Calculations on ordered AlSb₀.₅P₀.₅ (I4̄2d) with strained cells' stresses (r2SCAN+rVV10) yield an AMSET input longitudinal modulus of 127 GPa. Calculations on Ba₂RhAgIn₆ (P3̄m1) with r²SCAN yield a number of 5p electrons per barium atom in filled states of 5.9, an occupied Ba 5p band center relative to the Fermi level of -13.78 eV, a number of 4d electrons per rhodium atom in filled states of 8.5, an occupied Rh 4d band center relative to the Fermi level of -2.27 eV, a number of 4d electrons per silver atom in filled states of 9.7 and an occupied Ag 4d band center relative to the Fermi level of -5.12 eV.